DFT results

crystal, space group, functional, DOS near E_F (about ±0.2 eV) [states/eV per atom]
Ge4 Nb2 Ti1 Zr3, Amm2, rev-vdW-DF2, 0.478